DFT results

Compound & Symmetry & System & observed & Method & Remark & Result \\
\hline
O6 Pt2 Sn1 & C2/m, #12 & - & - & r2SCAN+rVV10 & - & centroid of the Pt-projected phonon DOS 204 cm^-1; centroid of the Sn-projected phonon DOS 196 cm^-1; centroid of the O-projected phonon DOS 514 cm^-1 \\
As1 Te3 Tl3 & P2_13, #198 & temperature: 300 & - & Boltzmann equation in PET-MAD, on a structure that the potential relaxed and DFT didn't & - & orientationally averaged κ_ph at T = 300 K from the BTE with MLIP force constants 0.21 W/m-K; largest principal value of the lattice thermal conductivity tensor at 300 K (machine learning interatomic potential, phonon BTE) 0.21 W/m-K; lattice thermal conductivity along the least conductive direction at 300 K (BTE, machine-learned potential) 0.21 W/m-K; κ_L anisotropy (max/min) at 300 K from the phonon BTE with an ML potential 1.00; Tr(κ_L)/3 of the isotope-pure crystal at 300 K from the phonon Boltzmann equation with an ML interatomic potential 0.21 W/m-K; phonon ⟨Γ/ω⟩ at 300 K (MLIP, BTE) 7.51 % \\
Ir2 Pd1 Zr1 & P4/mmm, #123 & on the lattice of ZrIr2Ni & - & r²SCAN & - & ρλ perpendicular to the c-axis 8.350 10⁻¹⁶ Ω m²; c-axis resistivity–mean free path product 10.86 10⁻¹⁶ Ω m² \\
Ag1 O8 P2 Pd2 & Fddd, #70 & at 300 K & - & r²SCAN & - & a-axis lattice thermal conductivity 7.5 W/m-K; lattice thermal conductivity κ_l in the b direction 3.7 W/m-K; κ_ph ∥ c 5.2 W/m-K \\
As1 Ca6 I3 N2 & C2/m, #12 & - & - & r2SCAN+rVV10 shifted to the HSE06 gap & - & refractive index extrapolated to infinite wavelength 2.32; optical dielectric constant 5.38; refractive index at 589 nm 2.48; long-wavelength birefringence 0.036; birefringence at a wavelength of 589 nm 0.030; V_d 9.6 \\
Ca1 Mg2 Pd3 & P4/mmm, #123 & - & - & LDA & doubtful: it includes the strain energy of another functional's geometry & formation energy per atom -0.66 eV per atom \\
C3 Ga1 N1 Si3 & Pm, #6 & at 600 K & - & r²SCAN & - & frequency at 50% cumulative lattice thermal conductivity 117 cm^-1; frequency at 90% cumulative lattice thermal conductivity 362 cm^-1 \\
Mg2 Rh3 Ti1 & P4/mmm, #123 & - & - & r²SCAN & - & ratio of absorption cross-section to particle volume for a small sphere suspended in water at wavelengths of 400 to 700 nm 15 μm²/μm³; ratio of absorption cross-section to particle volume for a small sphere suspended in water at wavelengths of 700 to 1350 nm 5.5 μm²/μm³ \\
B4 Ta3 Ti1 & Pmm2, #25 & - & - & r²SCAN & - & formation energy per atom -0.91 eV per atom \\
Bi8 Te3 & R-3m, #166 & -1.5% biaxial strain in the (0001) plane & - & mBEEF & - & theoretical energy gap 0.00 eV \\
Sb1 Sn4 Te3 & I4/mmm, #139 & - & - & r2SCAN+rVV10 & - & shear modulus μ 24.2 GPa; modulus of elasticity 62.5 GPa; Poisson's ratio (μ) 0.29; mass per unit volume 6.64 g/cc; bulk modulus 49.0 GPa; universal anisotropy factor A_U 2.0 \\
Y2AgGa3 & Cm & - & - & r²SCAN & - & DOS at the Fermi level 0.44 per eV per atom \\
Co9 Mn1 V1 W1 & R3m, #160 & - & - & r²SCAN & - & electric field gradient (EFG) V_zz at vanadium nuclei -1.28 ×10²¹ V/m²; asymmetry parameter of the electric field gradient at V 0.00; V NQCC (absolute value) 1.60 MHz; maximum vanadium nuclear quadrupole resonance (NQR) frequency 0.344 MHz; electric field gradient (EFG) V_zz at tungsten nuclei -7.86 ×10²¹ V/m²; asymmetry parameter of the electric field gradient at W 0.00 \\
Ca1 S7 Y4 & Cm, #8 & - & - & r²SCAN & - & spontaneous polarisation 31.0 μC cm⁻²; ferroelectric switching barrier (upper bound) 32.6 meV/atom; upper limit on the depth of the polar energy well 13.7 meV/atom; upper bound on the theoretical polarization switching field 29.5 MV/cm; total-energy difference E(nonpolar reference) − E(polar) 13.7 meV/atom \\
Al1 Mg1 Ru1 & Pmmm, #47 & - & - & PET-OMat-S (machine-learned potential) & - & lowest zone-centre optic mode frequency (negative when imaginary) 159.0 cm^-1 \\
Ag1 F2 Na1 & R-3m, #166 & - & - & HSE06 & - & theoretical minimum direct band gap 3.74 eV; theoretical fundamental gap including spin–orbit effects 3.30 eV \\
C2 Cs2 Pt1 & P-3m1, #164 & Cs vacancy defect, in the growth that favours it most & - & r2SCAN with HSE06 band edges & - & charge-state 0 formation energy (E_F at the VB maximum) 2.09 eV; charge-state -1 formation energy (E_F at the VB maximum) 2.14 eV \\
As3 Se1 Zr2 & P4mm, #99 & - & - & isotropic Eliashberg theory in r2SCAN & - & isotropic Migdal–Eliashberg critical temperature 0.0 K \\
Ba1 Ga2 S6 Si1 & P1, #1 & - & Ba1 Ga2 S6 Si1 (trigonal, R3): band gap = 3.75 eV & HSE06 & - & theoretical minimum direct band gap 3.97 eV; theoretical fundamental gap including spin–orbit effects 3.84 eV \\
Ni3 Ru1 Y2 & R-3m, #166 & - & - & r²SCAN & - & imaginary part of the interband dielectric function at 3 eV 15; imaginary part of the interband dielectric function at 5 eV 7.1 \\
vacancy-ordered double perovskite rubidium hexachlorozirconate & Fm-3m, #225 & neutral Rb vacancy defect, 36-atom cell & - & r²SCAN & - & average outward breathing displacement of the defect's nearest neighbours 0.064 angstrom; max. displacement of host atoms 0.064 angstrom \\
Cr1 O5 P1 & Cc, #9 & - & - & r2SCAN+U & - & atomic volume 13.3 Å3/atom \\
MAX-phase Zr2InN & - & at 300 K & - & r²SCAN & metallic, and in good metals electrons carry most of the heat; the lattice part leaves out scattering by electrons, so may be too high & electronic contribution to the thermal conductivity at 300 K (Wiedemann–Franz law) 23 W/m-K; lattice thermal conductivity (k_L) 12 W/m-K; κ_L (isotopically pure) 14 W/m-K; κ_L at 100 nm grain size 8.2 W/m-K; lattice thermal diffusivity 5.9 mm²/s; volumetric heat capacity at constant volume 2.08 MJ/(m³ K); heat-capacity-weighted anharmonic linewidth-to-frequency ratio in percent 0.65 \\
Cs2KCuF6 double perovskite & - & -1.6% biaxial strain in the (111) plane & - & MACE-MPA-0 (machine-learned potential) & - & lowest zone-centre optic mode frequency (negative when imaginary) 55.57 cm^-1 \\
Bi1 In1 Ni2 Zr2 & I-42d, #122 & conduction-band electrons & - & HSE06 + SOC & - & maximum PF/τ at 300 K 13 ×10¹⁰ W/(m K² s); maximum PF/τ at 600 K 32 ×10¹⁰ W/(m K² s); maximum PF/τ at 900 K 53 ×10¹⁰ W/(m K² s) \\
Al1 Ga3 La4 & Pmm2, #25 & - & - & r²SCAN & - & formation energy per atom -0.62 eV per atom \\
4H-SiC & P63mc & C on Si's site next to F on C's site & - & r²SCAN & - & E(3+/2+) - E_VBM 0.49 eV; E(2+/+) - E_VBM 1.31 eV; E(+/0) - E_VBM 1.61 eV; E(0/-) - E_VBM 2.51 eV; E(-/3-) - E_VBM 2.58 eV \\
Ge2 Pd1 Sn1 Sr1 & I4mm, #107 & (100) surface plane, top layer Ge2 Pd1 Sn1 Sr1, then Ge2 Pd1 Sn1 Sr1 & - & r²SCAN & - & work function 3.81 eV \\
C6H20CuN10 & P-1, #2 & - & - & r2SCAN+rVV10 & - & average Bader charge of Cu 1.06 e; average Bader charge of C 0.22 e; average Bader charge of N -0.62 e; average Bader charge of H 0.19 e \\
rutile SnO2 & P42/mnm & Sn vacancy & - & HSE06 & the host may rearrange around v_Sn(-1); v_Sn can rearrange into a lower defect & net spin moment at charge -1 1 μ_B \\
CeFeI6 & P-31m & - & - & r2SCAN + SOC & - & local orbital moment on Ce with [0.03 0 1] as the spin quantisation axis -0.086 μ_B; local orbital moment on Fe with [0.03 0 1] as the spin quantisation axis 0.070 μ_B; local orbital moment on I with [0.03 0 1] as the spin quantisation axis 0.007 μ_B; local orbital moment on Ce with [1 0 −0.03] as the spin quantisation axis -0.140 μ_B; local orbital moment on Fe with [1 0 −0.03] as the spin quantisation axis 0.088 μ_B; local orbital moment on I with [1 0 −0.03] as the spin quantisation axis 0.009 μ_B \\
Ba1 Mg2 O3 & Immm, #71 & (001) surface plane, top layer BaO, then Mg, from the bulk band edges & - & HSE06 & - & valence band maximum below the vacuum level 4.03 eV \\